Calculated properties

formula, space group, system, theory, remark, result
ordered Zr0.75Ti0.25O2, "I-42m, tetragonal", chlorine at an interstitial site, "r2SCAN, against HSE06's band edges", -, EC − ED 2.66 eV; acceptor CTL w.r.t. VBM 2.47 eV; depth ΔE of the deepest defect level from the closer of Ec and Ev 2.47 eV
In7Te10, "R32, rhombohedral", iodine at an interstitial site, "r2SCAN+rVV10, against HSE06's band edges", -, EC − ED 0.72 eV; acceptor CTL w.r.t. VBM 1.00 eV; depth ΔE of the deepest defect level from the closer of Ec and Ev 0.72 eV
Hg2CdTe2S, "Cmc21, orthorhombic", zinc at an interstitial site, a hydrogen-like model (on r2SCAN+rVV10's band mass), a hydrogen-like estimate, EC − ED 0.00 eV; depth ΔE of the deepest defect level from the closer of Ec and Ev 0.01 eV
Mg2Ge2As3P, "C2, monoclinic", iron at an interstitial site, "r2SCAN, against HSE06's band edges", -, EC − ED 0.71 eV; depth ΔE of the deepest defect level from the closer of Ec and Ev 0.71 eV
Cu2ZnGeTeS3, "Cm, monoclinic", nickel on the copper site, "r2SCAN, against HSE06's band edges", -, EC − ED 0.78 eV; depth ΔE of the deepest defect level from the closer of Ec and Ev 0.36 eV; classical capture barrier 0.70 eV; acceptor-related photoluminescence band maximum ħω_max 0.63 eV
In4AlAs5, I-4m2, Si on In's site, a hydrogen-like model (on r2SCAN's band mass), a hydrogen-like estimate, EC − ED 0.01 eV; depth ΔE of the deepest defect level from the closer of Ec and Ev 0.01 eV
Sr2Ti3O8, "C2/m, monoclinic", manganese on the titanium site, "r2SCAN, against HSE06's band edges", -, EC − ED 3.66 eV; acceptor CTL w.r.t. VBM 3.46 eV
bismuth tantalate (BiTaO4), "Pnna, orthorhombic", zirconium on the tantalum site, "r2SCAN, against HSE06's band edges", -, EC − ED 3.67 eV; depth ΔE of the deepest defect level from the closer of Ec and Ev 0.78 eV; dopant acceptor ionization energy EA − EV 0.78 eV
zinc orthotitanate (Zn2TiO4), "Imma, orthorhombic", lithium at an interstitial site, "r2SCAN, against HSE06's band edges", -, EC − ED 0.42 eV; depth ΔE of the deepest defect level from the closer of Ec and Ev 0.42 eV
Al7P5Se3, "P3m1, trigonal", silicon on the phosphorus site, "r2SCAN+rVV10, against HSE06's band edges", -, EC − ED 1.82 eV; dopant acceptor ionization energy EA − EV 1.91 eV; depth ΔE of the deepest defect level from the closer of Ec and Ev 0.74 eV
CuHg2BSe4, I-4, interstitial F, a hydrogen-like model (on r2SCAN's band mass), a hydrogen-like estimate, EC − ED 0.00 eV; depth ΔE of the deepest defect level from the closer of Ec and Ev 0.00 eV